Calculated properties

formula; space group; functional; remark; result
BiGaO3; Pmc21; PBEsol; -; conventional cell volume (Z = 2) 128.0 Å³
KY(TeO3)2; Pnma; HSE06+D3; -; "unit-cell volume 664.0 Å³; number of atoms in the cell 40"
orthorhombic AuGa₃; Amm2; PET-OMAD-S (machine-learned potential); doubtful: it relaxed to a cell whose proportions differ from the given one's by over 8%; "unit cell volume (8 atoms) 141.7 Å³; volume per atom 17.71 Å³"
monoclinic FeGeTe₃; C2/m; r2SCAN+rVV10; -; unit-cell volume (Z = 4) 558.0 Å³
hexagonal CsRb₃V₄F₁₂; P6₃/mmc; HSE06; -; "volume of the conventional unit cell 672.4 Å³; number of formula units Z 2"
tetragonal Mo₉NiSi₆; I4̄2m; PBE; -; "unit cell volume 451.8 Å³; number of formula units Z 2"
Cd2GeSiO6; R3; r2SCAN; -; "unit cell volume (hexagonal axes) 324.8 Å³; number of formula units Z 3"
monoclinic Hf₂ZrTiSe₈; C2/m; rev-vdW-DF2; -; "unit cell volume 597.1 Å³; number of formula units Z 2"
orthorhombic Cs₂Ag₄BrCl₅; Amm2; r2SCAN; -; "unit-cell volume 753.6 Å³; number of formula units Z 2"
Ruddlesden–Popper Li₂SrTa₂O₇; I4/mmm; SevenNet-0 (machine-learned potential); -; unit cell volume (24 atoms) 293.5 Å³
Sc6Bi2SbTe3; C2/m; PET-OMat-S (machine-learned potential); -; unit-cell volume (24 atoms) 630.4 Å³
rhombohedral KNaSr₂Br₆; R3; PBEsol; -; "conventional cell volume (hexagonal axes) 1065 Å³; number of formula units Z 3"
cubic CuAlSn; F4̄3m; r2SCAN+rVV10; -; volume of the unit cell (Z = 4) 220.1 Å³
tetragonal La₃GeC; P4/mmm; r2SCAN; -; "cell volume V 129.3 Å³; number of formula units Z 1"
tetragonal Cs₂AgSbI₆ (cesium silver antimony iodide); P4/mmm; LAK; -; "unit cell volume (10 atoms) 462.0 Å³; volume per atom 46.20 Å³"
tetragonal Tl₂Te₅; I4/m; r2SCAN; -; "unit cell volume 510.5 Å³; number of atoms in the cell 14; volume per atom 36.46 Å³"
trigonal Mo₃NbS₅Se₃; P3m1; optB88-vdW; -; volume of the unit cell (Z = 1) 239.3 Å³
orthorhombic LaAlSe₂; Pmn2₁; r2SCAN; -; "conventional cell volume 196.3 Å³; number of atoms in the cell 8"
orthorhombic Ni₄CuAl₃; Pmmm; vdW-DF-cx; -; "volume of the unit cell 93.41 Å³; number of formula units Z 1"
SmCoGa4; Cmcm; r2SCAN; -; "volume of the unit cell 410.9 Å³; number of formula units Z 4"
tetragonal YSc₂InN₄; I4̄m2; PBEsol; -; volume of the conventional unit cell (Z = 2) 197.4 Å³
monoclinic Ga₃AlN₄; Cm; GFN1-xTB (tight binding); -; "conventional cell volume 204.8 Å³; number of formula units Z 2"
tetragonal Mg₃AuAg₂; P4/mmm; EAM (force field); -; "unit cell volume 116.8 Å³; number of formula units Z 1"
CaRu2Se5; Pc; r2SCAN; -; "unit cell volume 657.9 Å³; number of formula units Z 4; volume per atom 20.56 Å³"